Simulation summary

r2SCAN run on rhombohedral Li4SrP2 (R-3m) finished: volume of the conventional unit cell (hexagonal axes, 21 atoms) = 373.8 Å³
HSE06+D3 run on trigonal Ga6TeSe2S3 (P3m1) finished: volume of the conventional unit cell (12 atoms) = 292.6 Å³, volume per atom = 24.38 Å³
r2SCAN+rVV10 run on trigonal NaTb2Mg2Zr4B10 (P-3m1) finished: volume of the conventional unit cell = 263.1 Å³, number of atoms in the cell = 19, volume per atom = 13.85 Å³
rSCAN run on Au (Im-3m) finished: volume of the conventional unit cell = 35.27 Å³, number of atoms in the cell = 2
LDA run on rhombohedral MgCdZnS3 (R3m) finished: volume of the conventional unit cell (hexagonal axes, 18 atoms) = 393.4 Å³
r2SCAN run on tetragonal Ti3WC4 (P4/mmm) finished: volume of the conventional unit cell = 81.12 Å³, number of atoms in the cell = 8
r2SCAN+U run on orthorhombic MnPa2O6 (Cmcm) finished: volume of the conventional unit cell (36 atoms) = 452.5 Å³
r2SCAN run on inverse Heusler Mn2CoGa (F-43m) (remark: doubtful: the run may have ended in a false, metastable or unconverged electronic or spin state) finished: volume of the conventional unit cell = 204.7 Å³, number of atoms in the cell = 16, volume per atom = 12.79 Å³
r2SCAN run on orthorhombic Zr6Al4N3 (Cmcm) finished: volume of the conventional unit cell = 2446 Å³, number of formula units Z = 12
revPBE run on PbFCl-type BiOBr (remark: it relaxed far from the starting structure) finished: volume of the conventional unit cell = 176.6 Å³, number of formula units Z = 2
LDA run on monoclinic Ti7C2N5 (C2/m) finished: volume of the conventional unit cell = 261.1 Å³, number of formula units Z = 2
GFN1-xTB (tight binding) run on hexagonal WSeS (P-6m2) finished: volume of the conventional unit cell = 214.9 Å³, number of atoms in the cell = 12
r2SCAN run on pyrochlore Y2Zr2O7 finished: volume of the conventional unit cell (Z = 8) = 1155 Å³
r2SCAN run on SrFeTeO6 (C2) finished: volume of the conventional unit cell = 246.1 Å³, number of atoms in the cell = 18
PBEsol run on osbornite (TiN) finished: volume of the conventional unit cell = 74.33 Å³, number of atoms in the cell = 8
r2SCAN run on cubic Sc12Co6Al (Im-3) finished: volume of the conventional unit cell (Z = 2) = 719.3 Å³, volume per atom = 18.93 Å³